Calculated properties

At the r2SCAN+rVV10 with HSE06 band edges level, a fluorine-on-sulfur substitution in MgPSeS2 (space group C2/m) (at the allowed chemical potentials that minimize its formation energy) shows a defect formation energy with EF halfway between the VBM and CBM of 1.06 eV.